DFT results

DFT (r2SCAN) run on non-crystalline Co75Nb10Si15 (remark: a learned potential made the glass; some cells are partly ordered) finished: phonon contribution to the entropy at 300 K = 3.46 k_B per atom, E_ZPE = 38.9 meV atom⁻¹
DFT (r2SCAN) run on La2Ni4InAs3 in P-4m2 finished: distance to the convex hull = 77 meV atom⁻¹, cohesive energy = 4.55 eV/atom, density of states at the Fermi level = 0.50 per eV per atom, bare electronic specific heat coefficient γ = 11.7 mJ/(mol K²), ρ = 8.00 g/cm3
r²SCAN, harmonic run on Ac2O3 in C2/m finished: r2SCAN first phonon gap ω_top/ω_bottom (no gap = 1) = 1.02, r2SCAN ZPE = 43.1 meV atom⁻¹, r2SCAN vibrational entropy at 298 K = 147.0 J/(mol K)
PBEsol+DMFT run on Hf4RhAg in P4/mmm finished: Sommerfeld coefficient γ = 8.358 mJ/(mol K²)
DFT (r2SCAN) run on Hf3FeSi3 in C2/m finished: distance to the convex hull = 8 meV atom⁻¹, cohesive energy = 6.17 eV/atom, density of states at the Fermi level = 0.41 per eV per atom, bare electronic specific heat coefficient γ = 6.72 mJ/(mol K²), ρ = 10.01 g/cm3, energy of formation including the spin-orbit interaction = -0.778 eV/atom
DFT (r2SCAN) run on Ti2CoPdCu2Al2 in P-4m2 finished: distance to the convex hull = 19 meV atom⁻¹, cohesive energy = 4.65 eV/atom, density of states at the Fermi level = 0.44 per eV per atom, bare electronic specific heat coefficient γ = 8.24 mJ/(mol K²), ρ = 6.75 g/cm3
DFT (r2SCAN) run on La3ZnSi2 in Pnma finished: distance to the convex hull = 22 meV atom⁻¹, cohesive energy = 4.43 eV/atom, density of states at the Fermi level = 0.47 per eV per atom, bare electronic specific heat coefficient γ = 6.66 mJ/(mol K²), ρ = 5.59 g/cm3
PBEsol+DMFT run on NiPtAl4 in P4/mmm, 1 + 1 superlattice finished: Sommerfeld coefficient γ = 5.784 mJ/(mol K²)
DFT (r2SCAN) run on La6IrIn3 in Pnnm finished: distance to the convex hull = 73 meV atom⁻¹, cohesive energy = 4.35 eV/atom, density of states at the Fermi level = 0.73 per eV per atom, bare electronic specific heat coefficient γ = 17.1 mJ/(mol K²), ρ = 7.21 g/cm3, energy of formation including the spin-orbit interaction = -0.561 eV/atom
r²SCAN, harmonic, at constant volume run on Mg2Cd3Se5 in I-4m2 finished: constant-volume heat capacity at 298 K (r2SCAN, harmonic approximation) = 236 J/(mol K)
DFT (r2SCAN) run on double perovskite LiBa2OsO6 finished: distance to the convex hull = 0.0 meV atom⁻¹, cohesive energy = 5.34 eV/atom, density of states at the Fermi level = 0.37 per eV per atom, bare electronic specific heat coefficient γ = 8.6 mJ/(mol K²), ρ = 7.10 g/cm3, energy of formation including the spin-orbit interaction = -2.259 eV/atom
DFT (r2SCAN) run on Pt2Ge in I4/mmm finished: distance to the convex hull = 0.0 meV atom⁻¹, cohesive energy = 5.51 eV/atom, density of states at the Fermi level = 0.25 per eV per atom, bare electronic specific heat coefficient γ = 1.77 mJ/(mol K²), ρ = 15.42 g/cm3, energy of formation including the spin-orbit interaction = -0.384 eV/atom
PBEsol+DMFT run on Ru2Ir9Co in P4/mmm, -2.4% biaxial strain in the (001) plane finished: Sommerfeld coefficient γ = 27.32 mJ/(mol K²)
DFT (r2SCAN) run on FeRuAl4 in Cmmm finished: average linear CTE at 300 K = 8.072 ×10⁻⁶ K⁻¹, Grüneisen parameter at 300 K = 1.567, isobaric heat capacity at 300 K = 128.82 J/(mol K), S at 298.15 K = 124.08 J/(mol K)
r²SCAN, quasi-harmonic to first order, at constant pressure, with the electrons' part, if any run on NiTh4N4 in I4/mmm finished: r2SCAN-calculated heat capacity Cp at 300 K = 201.6 J/(mol K)
DFT (r2SCAN) run on RhZn2 in Pnma finished: distance to the convex hull = 9 meV atom⁻¹, cohesive energy = 3.21 eV/atom, density of states at the Fermi level = 0.32 per eV per atom, bare electronic specific heat coefficient γ = 2.22 mJ/(mol K²), ρ = 9.57 g/cm3